Calculated properties

HSE06 predicts that Nb2NiS5 (C2/m) has a calculated band-gap energy of 0.00 eV.
HSE06 predicts that BaN3Ru (Cmcm) has a calculated band-gap energy of 0.00 eV.